Calculated properties

When Al on Ge's site next to Y on Ge's site in α-quartz GeO2 (P3121) is calculated with DFT-HSE06 (remark: Al_Ge–Y_Ge can rearrange into a lower defect), the (0/-1) thermodynamic transition level above the valence band edge is 2.81 eV, the (0/-1) thermodynamic transition level below the conduction band edge is 2.66 eV, the (-1/-2) thermodynamic transition level above the valence band edge is 3.04 eV and the (-1/-2) thermodynamic transition level below the conduction band edge is 2.42 eV. We ran DFT-HSE06 on the tin–titanium complex (Sn(Ga)–Ti(Ga)) in β-Ga₂O₃ (C2/m, no. 12) and found that its (+2/+1) thermodynamic transition level above the valence band edge is 3.13 eV and its (+2/+1) thermodynamic transition level below the conduction band edge is 1.05 eV. When arsenic-site oxygen in CuGa₃As₂Te₂ (P4̄m2, no. 115) is calculated with r2SCAN+rVV10 with HSE06 band edges, the (+1/-1) thermodynamic transition level above the valence band edge is 0.26 eV and the (+1/-1) thermodynamic transition level below the conduction band edge is 0.67 eV. We ran DFT-r2SCAN on the vacancy–vacancy complex (Va(Zn)–Va(Zn)) in ZnTe (remark: the host may rearrange around v_Zn–v_Zn(0); v_Zn–v_Zn can rearrange into a lower defect) and found that its (0/-2) thermodynamic transition level above the valence band edge is 0.25 eV. When interstitial H in MgSnN2 (Pna21) is calculated with r2SCAN with HSE06 band edges, the (+1/0) thermodynamic transition level above the valence band edge is 2.24 eV and the (+1/0) thermodynamic transition level below the conduction band edge is 0.03 eV. We ran DFT-r2SCAN on silicon-site tantalum in melt-quenched amorphous Si₄₀N₄₀O₂₀ (averaged over sites) (remark: the same calculation in HSE06 failed its lab check in oxides; a learned potential made the glass) and found that its (+1/0) thermodynamic transition level above the valence band edge is 1.87 eV, its (0/-1) thermodynamic transition level above the valence band edge is 2.51 eV and its (+1/-1) thermodynamic transition level above the valence band edge is 2.19 eV. We ran DFT-HSE06 on zinc-site aluminum in MgZnTe₂ (P4̄m2, no. 115) and found that its (+1/-1) thermodynamic transition level above the valence band edge is 2.40 eV and its (+1/-1) thermodynamic transition level below the conduction band edge is 0.14 eV. When interstitial H in T2-MgAl2C2 (P-3m1) is calculated with DD-RSH-CAM, the (+1/-1) thermodynamic transition level above the valence band edge is 1.89 eV and the (+1/-1) thermodynamic transition level below the conduction band edge is 0.74 eV. We ran PBE0 on N on O's site next to a vacancy of Zn in InGaZnO4 (P2/m) (an ordered alloy) (remark: N_O–v_Zn(-3) can rearrange into a lower defect; N_O–v_Zn can rearrange into a lower defect; at or just beyond a band edge in HSE06) and found that its (-2/-3) thermodynamic transition level above the valence band edge is 3.64 eV and its (-2/-3) thermodynamic transition level below the conduction band edge is 0.04 eV. When interstitial Al in amorphous ZrO2 (mean over sites) is calculated with DFT-r2SCAN (remark: the same calculation in HSE06 failed its lab check; a learned potential made the glass), the (+3/+2) thermodynamic transition level above the valence band edge is 3.47 eV, the (+2/+1) thermodynamic transition level above the valence band edge is 3.25 eV and the (+3/+1) thermodynamic transition level above the valence band edge is 3.36 eV. We ran r2SCAN with HSE06 band edges on S vacancy in Cu2SiS3 (Cmc21) (site 8b at 0.16 0.18 0.38) (remark: further charges may be stable) and found that its (0/-1) thermodynamic transition level above the valence band edge is 1.64 eV, its (0/-1) thermodynamic transition level below the conduction band edge is 0.75 eV, its (-1/-2) thermodynamic transition level above the valence band edge is 1.75 eV and its (-1/-2) thermodynamic transition level below the conduction band edge is 0.64 eV. When calcium-site lithium in double perovskite NaCa₂IO₆ is calculated with DFT-HSE06 (remark: further charges may be stable), the (0/-1) thermodynamic transition level above the valence band edge is 0.96 eV and the (0/-1) thermodynamic transition level below the conduction band edge is 3.93 eV. When a vacant magnesium site in MgZnSe₂ (Pmn2₁, no. 31) is calculated with DFT-HSE06 (remark: further charges may be stable), the (+2/0) thermodynamic transition level above the valence band edge is 0.77 eV, the (+2/0) thermodynamic transition level below the conduction band edge is 2.21 eV, the (0/-1) thermodynamic transition level above the valence band edge is 1.00 eV, the (0/-1) thermodynamic transition level below the conduction band edge is 1.98 eV, the (-1/-2) thermodynamic transition level above the valence band edge is 1.11 eV and the (-1/-2) thermodynamic transition level below the conduction band edge is 1.87 eV. When selenium-site iodine in ScSiSe₃ (R3̄, no. 148) is calculated with r2SCAN+rVV10 with HSE06 band edges, the (+1/0) thermodynamic transition level above the valence band edge is 1.92 eV and the (+1/0) thermodynamic transition level below the conduction band edge is 0.11 eV. When interstitial sulfur in Zn₃SeS₂ (Cc, no. 9) is calculated with DFT-HSE06, the (+1/0) thermodynamic transition level above the valence band edge is 0.54 eV and the (+1/0) thermodynamic transition level below the conduction band edge is 2.44 eV. When antisite zinc on the selenium sublattice in MgZn₃Se₄ (I4̄2m, no. 121) is calculated with r2SCAN with HSE06 band edges, the (+2/+1) thermodynamic transition level above the valence band edge is 1.41 eV, the (+2/+1) thermodynamic transition level below the conduction band edge is 1.27 eV, the (+1/0) thermodynamic transition level above the valence band edge is 1.61 eV, the (+1/0) thermodynamic transition level below the conduction band edge is 1.06 eV, the (0/-1) thermodynamic transition level above the valence band edge is 2.41 eV and the (0/-1) thermodynamic transition level below the conduction band edge is 0.26 eV. When Zr on Sc's site in ScInSe2 (R3m) is calculated with DFT-HSE06, the (+1/0) thermodynamic transition level above the valence band edge is 0.40 eV and the (+1/0) thermodynamic transition level below the conduction band edge is 0.00 eV. When Ca vacancy in Ca2Sn (Pnma) (site 4c at 0.02 0.25 0.18) is calculated with r2SCAN with HSE06 band edges, the (0/-1) thermodynamic transition level above the valence band edge is 0.01 eV, the (0/-1) thermodynamic transition level below the conduction band edge is 0.38 eV, the (-1/-2) thermodynamic transition level above the valence band edge is 0.03 eV and the (-1/-2) thermodynamic transition level below the conduction band edge is 0.36 eV. We ran DD-RSH-CAM on a hydrogen interstitial defect in Rb₂Ag₄S₃ (C2/m, no. 12) and found that its (+1/-1) thermodynamic transition level above the valence band edge is 1.18 eV and its (+1/-1) thermodynamic transition level below the conduction band edge is 0.22 eV. We ran DFT-r2SCAN on a cobalt interstitial defect in melt-quenched amorphous Zr₁₈.₁₈Al₁₈.₁₈O₆₃.₆₄ (averaged over sites) (remark: the same calculation in HSE06 failed its lab check; a learned potential made the glass) and found that its (+4/+3) thermodynamic transition level above the valence band edge is -0.30 eV, its (+3/+2) thermodynamic transition level above the valence band edge is 0.79 eV, its (+2/+1) thermodynamic transition level above the valence band edge is 2.31 eV and its (+1/0) thermodynamic transition level above the valence band edge is 3.36 eV. When antisite titanium on the strontium sublattice in Sr₆TiO₈ (Fm3̄m, no. 225) is calculated with DD-RSH-CAM (remark: further charges may be stable), the (+2/+1) thermodynamic transition level above the valence band edge is 4.30 eV, the (+1/0) thermodynamic transition level above the valence band edge is 4.73 eV and the (+1/0) thermodynamic transition level below the conduction band edge is 1.51 eV. When Zn on Te's site in Zn3BeTe4 (I-42m) is calculated with DFT-HSE06, the (+2/+1) thermodynamic transition level above the valence band edge is 0.78 eV, the (+2/+1) thermodynamic transition level below the conduction band edge is 2.00 eV, the (+1/0) thermodynamic transition level above the valence band edge is 1.04 eV, the (+1/0) thermodynamic transition level below the conduction band edge is 1.74 eV, the (0/-1) thermodynamic transition level above the valence band edge is 1.60 eV and the (0/-1) thermodynamic transition level below the conduction band edge is 1.18 eV. When interstitial calcium in scheelite-type CaMoO₄ (I4₁/a, no. 88) is calculated with r2SCAN with HSE06 band edges (remark: further charges may be stable), the (+2/+1) thermodynamic transition level above the valence band edge is 3.45 eV, the (+2/+1) thermodynamic transition level below the conduction band edge is 1.43 eV, the (+1/0) thermodynamic transition level above the valence band edge is 4.12 eV and the (+1/0) thermodynamic transition level below the conduction band edge is 0.76 eV. We ran DD-RSH-CAM on silicon-site aluminum in KNa₂YSi₆O₁₅ (Imma, no. 74) (on the 16j site with fractional coordinates 0.17, 0.15, 0.47) and found that its (0/-1) thermodynamic transition level above the valence band edge is 3.87 eV and its (0/-1) thermodynamic transition level below the conduction band edge is 5.72 eV.